tetragonal RuCo$_{2}$GeSi$_{2}$ (space group P4mm, #99) / HISS / net magnetic moment: 0.33 μB per atom
sulvanite-type Cu3TaSe4 (space group P-43m) / r²SCAN / net magnetic moment: 0.00 μB per atom
ZrTi2SnN (space group Cmcm) / r²SCAN / net magnetic moment: 0.00 μB per atom
YCoB2O6 (space group P212121) / r2SCAN+U / net magnetic moment: 0.00 μB per atom
monoclinic CeMoO$_{4}$Cl (space group Pc, #7) / SCAN / net magnetic moment: 0.14 μB per atom
monoclinic Pb$_{2}$ScSbO$_{6}$ (space group C2/c, #15) / r²SCAN / net magnetic moment: 0.00 μB per atom
Fe4Zn5 (space group I4/mmm) / r²SCAN / net magnetic moment: 1.17 μB per atom
ReB2-type RuB2 (space group P63/mmc) / optB86b-vdW / net magnetic moment: 0.00 μB per atom
orthorhombic MnSe (space group Cmcm, #63) / HSE (remark: not the ground state) / net magnetic moment: 2.50 μB per atom
trigonal CsYNiCl$_{6}$ (space group P312, #149) / r2SCAN+U+rVV10 / net magnetic moment: 0.22 μB per atom
Er2AsBr2 (space group P-3m1) / r2SCAN+rVV10 (remark: 4f moments left out) / net magnetic moment: 0.00 μB per atom
orthorhombic Mn$_{4}$Ni$_{3}$Al (space group Imm2, #44) / r²SCAN / net magnetic moment: 1.05 μB per atom